Computed values

Task: estimate the r2SCAN result for AgH4F5 (I41/a).
Answer: NN H–F separation 0.97 Å and NN Ag–F separation 2.56 Å

Task: estimate the r2SCAN+rVV10 result for C12H18N2O3S (P-1).
Answer: NN H–N separation 1.02 Å, NN C–H separation 1.08 Å, NN C–O separation 1.25 Å, d$_{NN}$(C–C) 1.39 Å and NN O–S separation 1.44 Å

Q: What does r2SCAN give for hexagonal Hg$_{5}$Ra (P6/mmm)?
A: The d$_{NN}$(Hg–Hg) is 3.09 Å and the NN Ra–Hg separation is 3.60 Å.

Q: What does r2SCAN give for orthorhombic Ga$_{8}$Mg$_{3}$Sr$_{3}$ (Immm)?
A: The d$_{NN}$(Ga–Ga) is 2.66 Å, the NN Mg–Ga separation is 2.78 Å, the d$_{NN}$(Mg–Mg) is 3.06 Å and the NN Sr–Ga separation is 3.20 Å.

Q: What does r2SCAN+rVV10 give for orthorhombic CuSbTe$_{2}$ (Pnma)?
A: The NN Cu–Te separation is 2.54 Å and the NN Sb–Te separation is 2.82 Å.

Q: What does r2SCAN+rVV10 give for monoclinic NpCs$_{2}$Se$_{3}$ (C2/m)?
A: The NN Np–Se separation is 2.86 Å and the NN Cs–Se separation is 3.37 Å.

Task: estimate the r2SCAN result for orthorhombic Cu$_{2}$NiTa (Pmmn).
Answer: d$_{NN}$(Cu–Cu) 2.51 Å and NN Ta–Ni separation 2.53 Å

Q: What does r2SCAN give for LaYRu2Si2 (P4mm)?
A: The NN Ru–Si separation is 2.42 Å, the NN Y–Ru separation is 2.93 Å and the NN La–Ru separation is 3.12 Å.

Q: What does r2SCAN+U+rVV10 give for rhombohedral MnMgCs$_{2}$Br$_{6}$ (R$\bar{3}$m)?
A: The NN Mg–Br separation is 2.66 Å, the NN Mn–Br separation is 2.68 Å and the NN Cs–Br separation is 3.79 Å.

Task: estimate the r2SCAN result for trigonal WMn$_{2}$Ba$_{3}$O$_{9}$ (P$\bar{3}$m1).
Answer: NN W–O separation 1.93 Å, NN Mn–O separation 1.96 Å and NN Ba–O separation 2.81 Å

Q: What does r2SCAN+rVV10 give for tetragonal SrK$_{8}$Te$_{6}$ (I$\bar{4}$2m)?
A: The d$_{NN}$(Te–Te) is 3.05 Å, the NN Sr–Te separation is 3.24 Å and the NN K–Te separation is 3.56 Å.

Q: What does r2SCAN+rVV10 give for BiIn3Te6 (P21/m)?
A: The NN In–Te separation is 2.79 Å and the NN Bi–Te separation is 3.00 Å.